Calculated properties

Crystal; Symmetry; Functional; Computed direct band gap [eV]; ρ [g cm⁻³]; Signed distance to the hull of all other phases (positive above) [meV/atom]
TaOF2; Cmmm; HSE06+D3; 1.24; 6.20; 197